Computed values

SG4 run on Ti6TeSe (Pm-3, no. 200) finished: D(E) averaged from about 0.4 eV below to about 0.4 eV above EF = 1.314 states/eV per atom, maximum zone-centre phonon frequency ω_max of the modelled cell = 289.6 cm-1, Ti3Te–Ti3Se mixing energy (Pm-3n endmembers as reference) = 16.28 meV/atom